Computed values

| crystal | symmetry | theory | result |
|---|---|---|---|
| rhombohedral Ti₈C₄ON₃ | R-3m, no. 166 | r²SCAN | E above hull 8 meV atom⁻¹; crystal binding energy relative to isolated atoms 6.94 eV atom⁻¹; density of states at the Fermi level 0.36 per eV per atom; γ_band 13.6 mJ/(mol K²); density 5.16 g/cc |
| rhombohedral SrNi₁₂B₆ | R-3m, no. 166 | r²SCAN | E above hull 0.0 meV atom⁻¹; crystal binding energy relative to isolated atoms 5.34 eV atom⁻¹; density of states at the Fermi level 0.47 per eV per atom; γ_band 21.1 mJ/(mol K²); density 7.39 g/cc |
| hexagonal LaZn₅ | P6/mmm, no. 191 | r²SCAN | phonon entropy S_ph(50 K) 29.4 J/(mol K); phonon entropy S_ph(100 K) 90.6 J/(mol K); phonon entropy S_ph(200 K) 180.0 J/(mol K); phonon entropy S_ph(298 K) 236.4 J/(mol K); phonon entropy S_ph(600 K) 339.0 J/(mol K); phonon entropy S_ph(1000 K) 415.2 J/(mol K) |
| Ni2B | I4/mcm | PBEsol+DMFT | electronic specific heat coefficient 5.565 mJ/(mol K²) |
| Nb3CN2 | Cm | PBEsol+DMFT | electronic specific heat coefficient 6.546 mJ/(mol K²) |
| cubic V₂MnCo₃Ga₂ | Pn-3m, no. 224 | r²SCAN | E above hull 39 meV atom⁻¹; crystal binding energy relative to isolated atoms 4.33 eV atom⁻¹; density of states at the Fermi level 0.27 per eV per atom; γ_band 5.12 mJ/(mol K²); density 8.27 g/cc |
| cubic Nb₃Co₆Si₂ | Im-3m, no. 229 | r²SCAN | E above hull 43 meV atom⁻¹; crystal binding energy relative to isolated atoms 5.54 eV atom⁻¹; density of states at the Fermi level 0.76 per eV per atom; γ_band 19.8 mJ/(mol K²); density 8.39 g/cc |
| rhombohedral LaNiPdGa | R3m, no. 160 | r²SCAN | E above hull 51 meV atom⁻¹; crystal binding energy relative to isolated atoms 4.54 eV atom⁻¹; density of states at the Fermi level 0.63 per eV per atom; γ_band 5.96 mJ/(mol K²); density 7.95 g/cc |
| monoclinic SnBi₂Se | P2₁/m, no. 11 | r2SCAN+rVV10 | E above hull 85 meV atom⁻¹; crystal binding energy relative to isolated atoms 2.97 eV atom⁻¹; density of states at the Fermi level 0.20 per eV per atom; γ_band 1.84 mJ/(mol K²); density 8.23 g/cc; formation energy with SOC -0.142 eV atom⁻¹ |
| monoclinic Fe₆GeB₂ | C2/m, no. 12 | r2SCAN, harmonic, at constant volume | C_V(298 K) from r2SCAN harmonic phonons 185.4 J/(mol K) |
| tetragonal Ba₂In₄Sn₃Ge | P-4m2, no. 115 | r²SCAN | E above hull 42 meV atom⁻¹; crystal binding energy relative to isolated atoms 3.16 eV atom⁻¹; density of states at the Fermi level 0.34 per eV per atom; γ_band 7.9 mJ/(mol K²); density 6.31 g/cc; formation energy with SOC -0.426 eV atom⁻¹ |
| SrMnGe | P4/nmm | r2SCAN+rVV10 | heat capacity C_v at 50 K 25.8 J/(mol K); heat capacity C_v at 100 K 53.4 J/(mol K); heat capacity C_v at 200 K 68.4 J/(mol K); heat capacity C_v at 298 K 71.7 J/(mol K); heat capacity C_v at 600 K 74.1 J/(mol K); heat capacity C_v at 1000 K 74.7 J/(mol K) |